Computed values

Formula & Space group & System & Theory & Remark & Result \\
\hline
Fe2 Ir2 Ni3 & C2/m, monoclinic & - & r2SCAN & - & saturation magnetic polarisation J$_s$ 1.19 T; spin polarisation at the Fermi level -31 % \\
K3 Se3 Ta1 Te1 & Cmc2$_1$, orthorhombic & - & PBEsol & - & V/N 33.3 A^3/atom \\
Ba3 Br8 Pb1 & I4/mmm, tetragonal & - & r2SCAN+rVV10 & - & nearest-neighbour Pb–Br distance 3.21 Å; nearest-neighbour Ba–Br distance 3.30 Å \\
ilmenite-type calcium stannate & - & - & r2SCAN & - & Raman shift Δν̃ of the most intense peak 624 1/cm; percentage of the total Raman spectral area in the strongest line 56; scattering efficiency of the strongest Raman line 140 ×10⁻⁹ per cm per sr; total Raman scattering efficiency 250 ×10⁻⁹ per cm per sr; average electronic contribution to the dielectric constant 3.58 \\
Cr1 F4 Na2 & P2$_1$/c, monoclinic & - & r2SCAN+U & - & bulk modulus divided by modulus of rigidity 2.15; longitudinal sound velocity 5.02 km s⁻¹; transverse wave speed c$_T$ 2.69 km s⁻¹; average speed of sound 3.00 km s⁻¹; Θ$_D$ 384 K; κ$_L$,min 1.1 W/mK \\
O12 Se3 W1 & C2, monoclinic & +2% uniaxial deformation along [001], cell otherwise fixed & PBEsol & - & strain energy 2.639 meV/atom; uniaxial stress (tension positive) 4.869 GPa \\
selenium dioxide & P2$_1$2$_1$2$_1$, orthorhombic & shear strain of +1.2% between the [100] and [001] directions & r2SCAN+D3(BJ) & doubtful & hole conductivity effective mass (directional harmonic mean) 4.866 m0 \\
Ba3 In2 P4 & Pnnm, orthorhombic & - & r2SCAN+rVV10 and r2SCAN & - & electron Fröhlich coupling constant 0.510; polaronic binding energy of a conduction electron 16 meV; polaron effective mass m*$_p$ (electron) 0.25 m0; hole–LO-phonon Fröhlich coupling α$_h$ 0.867; polaron binding energy E$_p$ (holes) 26 meV; m* (hole polaron) 0.54 m0 \\